Computed values

PBEsol gives TiRuAl (#63) a minimum optical phonon frequency ω$_{min}$ at the Γ point (imaginary modes negative) of 125.1 1/cm.
r2SCAN predicts that Sr2Ru2CP2 (C2/m) has a color coordinate L* of 69, a CIELAB a* of 3, a colour coordinate b* of -3 and a C*$_{ab}$ of 5.
r2SCAN predicts that Dy$_3$Pt$_2$Ga$_9$ (#71) has a shortest Ga–Ga bond length of 2.49 Å, a nearest-neighbour bond length d(Pt–Ga) of 2.53 Å and a nearest-neighbour bond length d(Dy–Ga) of 3.00 Å.
r2SCAN gives Ba2CuS3 (Immm) a minimum optical phonon frequency ω$_{min}$ at the Γ point (imaginary modes negative) of 62.93 1/cm.
r2SCAN predicts that YbRh$_2$ (#227) has an Yb-site μ$_{spin}$ magnitude (incl. SOC) of 0.35 Bohr magnetons.
r2SCAN+rVV10 with HSE06 band edges predicts that a Ga$_{Ge}$ center in Ge$_3$SeS$_2$ (#11) (Wyckoff position 2e at (0.34, 0.25, 0.83)) has a (0/1-) acceptor level above the valence band of 0.03 eV and a (0/1-) acceptor level below the conduction band of 0.87 eV.
r2SCAN+rVV10 gives La$_6$Si$_2$AsTe$_3$ (#12) a formation energy per atom of -1.56 eV/atom.
r2SCAN+rVV10 predicts that BaAg$_2$SnTeS$_3$ (#1) has a C45 of 0.6 GPa, a C46 of 0.3 GPa and a C56 of -6.5 GPa.